Simulation summary

Al₄As₃Sb (I2₁2₁2₁, #24) by r2SCAN+rVV10 (remark: doubtful: it includes the strain energy of another functional's geometry) → energy relative to the P-4m2 order -3.557 meV/atom